{"formula": "In2MoO6", "sg": "P42/mnm", "case": "neutral O vacancy", "xc": "r2SCAN", "remark": "unsure", "change of the net moment by a vacancy [μB]": 0.00}
{"formula": "orthorhombic Ba3NbP4", "sg": "Pnma, no. 62", "xc": "r2SCAN+rVV10", "electrons per atom (filled shells, Ba 5p)": 6.0, "band centre from the Fermi level (filled shells, Ba 5p) [eV]": -13.71, "electrons per atom (filled shells, Nb 4d)": 4.3, "band centre from the Fermi level (filled shells, Nb 4d) [eV]": -2.88, "electrons per atom (filled shells, P 3p)": 4.2, "band centre from the Fermi level (filled shells, P 3p) [eV]": -2.58}
{"formula": "Y6Zn5", "sg": "Immm", "xc": "r2SCAN", "hydrostatic bulk modulus [GPa]": 56.0}
{"formula": "trigonal NaLiHgO2", "sg": "P3m1, no. 156", "xc": "r2SCAN", "field gradient Vzz (Na) [×10²¹ V/m²]": -0.053, "field gradient's asymmetry (Na)": 0.00, "quadrupole coupling size (Na) [MHz]": 0.133, "highest NQR line (Na) [MHz]": 0.067, "field gradient Vzz (Li) [×10²¹ V/m²]": 0.43, "field gradient's asymmetry (Li)": 0.00}
{"formula": "TaNb3V6Al2", "sg": "R3m", "xc": "PBEsol", "volume [Å³ per atom]": 15}
{"formula": "ScInS3", "sg": "P21/m", "case": "+0.75% uniaxial strain along [010]", "xc": "r2SCAN+D3(BJ)", "lowest optical phonon at the zone centre (negative if imaginary) [cm⁻¹]": 27.96}
{"formula": "Tb2Rh3Sn5", "sg": "Cmc21", "xc": "r2SCAN", "mean Bader basin volume (Tb) [Å³]": 17.4, "mean Bader basin volume (Rh) [Å³]": 21.8, "mean Bader basin volume (Sn) [Å³]": 22.0}
{"formula": "glassy 39.9Al2O3-50.3SiO2-9.8MgO (mol%)", "xc": "r2SCAN+rVV10", "remark": "a learned potential made the glass; this method failed its lab check; its conductivities tend to be low", "Allen-Feldman thermal conductivity (100 K) [W/(m K)]": 0.495, "Allen-Feldman thermal conductivity (150 K) [W/(m K)]": 0.741, "Allen-Feldman thermal conductivity (200 K) [W/(m K)]": 0.920, "Allen-Feldman thermal conductivity (250 K) [W/(m K)]": 1.05, "Allen-Feldman thermal conductivity (400 K) [W/(m K)]": 1.27, "Allen-Feldman thermal conductivity (500 K) [W/(m K)]": 1.35}
{"formula": "cubic Zr3Ru4In (110)", "sg": "Im-3m, no. 229", "xc": "r2SCAN", "remark": "on the ZrRu side of (110), with the saddle 0.61 eV below the gas", "barrier to splitting gaseous H2O in r2SCAN [eV]": 0.00}
{"formula": "chalcopyrite magnesium silicon arsenide", "xc": "HSE06+SOC", "undoped Seebeck coefficient (900 K) [μV/K]": -294}
{"formula": "valentinite (diantimony trioxide)", "case": "Sb vacancy (V_Sb), in the growth regime where the defect forms most readily", "xc": "r2SCAN with HSE06 band edges", "formation energy with Fermi level at valence band top (charge +2) [eV]": 3.32, "formation energy with Fermi level at valence band top (charge -2) [eV]": 5.62, "formation energy with Fermi level at valence band top (charge -3) [eV]": 6.21}
{"formula": "Co3Al2Si3", "sg": "P-1", "case": "(001) surface, ending in half a plane of Si over Al", "xc": "r2SCAN", "work function [eV]": 4.7}